Calculated properties

Formula	Space group	Method	Result
MgRh2Zn	Fm-3m, no. 225	r2SCAN meta-GGA	unscreened plasma energy of free electrons 7.01 eV; lowest plasmon 15.66 eV; plasmonic quality −ε1/ε2 at 633 nm 0.31; sunlight absorbed by an opaque piece 33 %; daylight through a 10 nm film 37 %; mean interband ε2 from 800 to 2500 nm 16
La2Pd3Al4Sn	P-4m2	r2SCAN meta-GGA	interband ε2 (3 eV) 8.9; interband ε2 (5 eV) 8.6